Computed values

- β-LiGaO2: MACE-MPA-0 (machine-learned potential) conventional cell volume (Z = 4) 180.3 Å³, volume per atom 11.27 Å³